Simulation summary

* wurtzite AlN, defect pair of a boron-on-aluminum substitution and a native nitrogen interstitial (B_Al–N_i): hybrid DFT (HSE06) (remark: shallow levels aren't counted) highest stable charge 3 e
* 4H-SiC in P63mc, N on C's site next to interstitial F: hybrid DFT (HSE06) (remark: shallow levels aren't counted) highest stable charge 2 e, lowest stable charge 0 e
* diamond-cubic Ge in Fd-3m, C on Ge's site next to a vacancy of Ge: hybrid DFT (HSE06) (remark: shallow levels aren't counted) highest stable charge 0 e, lowest stable charge -3 e
* cubic Y2O3, defect pair of a hafnium-on-yttrium substitution and a missing yttrium atom (HfY–VY): hybrid DFT (HSE06) (remark: the host may rearrange around Hf_Y–v_Y(+2); shallow levels aren't counted) highest stable charge 2 e
* 2H-WSe2 in P63/mmc, Cl on Se's site next to a vacancy of W: hybrid DFT (HSE06) (remark: shallow levels aren't counted) highest stable charge 0 e, lowest stable charge -2 e
* monoclinic ZrO2 in #14, defect pair of a calcium-on-zirconium substitution and a lanthanum-on-zirconium substitution (CaZr–LaZr): hybrid DFT (HSE06) (remark: the host may rearrange around Ca_Zr–La_Zr(+2); shallow levels aren't counted) highest stable charge 2 e
* hexagonal La2O3 in #164, defect pair of a nitrogen-on-oxygen substitution and a silicon-on-lanthanum substitution (NO–SiLa): hybrid DFT (HSE06) (remark: N_O–Si_La(+6) may not be converged; shallow levels aren't counted) highest stable charge 6 e
* rutile (TiO2), defect pair of an aluminum-on-titanium substitution and a magnesium-on-titanium substitution (AlTi–MgTi): hybrid DFT (HSE06) (remark: sensitive to the host's soft mode; the host may rearrange around Al_Ti–Mg_Ti(+1); shallow levels aren't counted) highest stable charge 1 e